monoclinic GeSi₂ (Cm, monoclinic) by Tersoff (force field) -> unit-cell volume 500.4 Å³, number of atoms in the cell 24, volume per atom 20.85 Å³
trigonal tungsten molybdenum iron germanide (WMo₂Fe₃Ge₃) (P3m1, trigonal) by DFT-r2SCAN -> unit-cell volume (9 atoms) 130.6 Å³, volume per atom 14.51 Å³